DFT results

| crystal | space group | theory | mean formation energy of a set of vacancies [eV] |
|---|---|---|---|
| NbNiSi | Pnma | r²SCAN | 2.11 |
| Co$_{7}$Ge | Pmm2 | r²SCAN | 1.34 |
| Ir$_{2}$YSi$_{2}$ | I4/mmm | r²SCAN | 1.96 |
| GdAl3 | P63/mmc | r²SCAN | 1.80 |